Calculated properties

Q: What does r²SCAN give for Dy₃GaO₆ [No. 36]?
A: The maximum Pockels coefficient r_max is 1.92 pm/V, the largest EO figure of merit n³r is 15.2 pm/V and the largest n³r divided by the dielectric constant along the field is 1.15 pm/V.

Q: What does r²SCAN give for ScIn(PO4)2 [I-4m2]?
A: The maximum Pockels coefficient r_max is 1.99 pm/V, the largest EO figure of merit n³r is 12.7 pm/V and the largest n³r divided by the dielectric constant along the field is 1.33 pm/V.

Q: What does r²SCAN give for Al₁₂CaO₁₉ [No. 186]?
A: The maximum Pockels coefficient r_max is 0.77 pm/V, the largest EO figure of merit n³r is 4.11 pm/V and the largest n³r divided by the dielectric constant along the field is 0.28 pm/V.

Task: estimate the r²SCAN result for AgGaGeO4 [I-4].
Answer: maximum Pockels coefficient r_max 1.27 pm/V, largest EO figure of merit n³r 7.91 pm/V and largest n³r divided by the dielectric constant along the field 0.92 pm/V

Q: What does r2SCAN and r2SCAN+rVV10 give for BaLa₂S₄ [No. 122]?
A: The maximum Pockels coefficient r_max is 1.17 pm/V, the largest EO figure of merit n³r is 19.5 pm/V and the largest n³r divided by the dielectric constant along the field is 0.93 pm/V.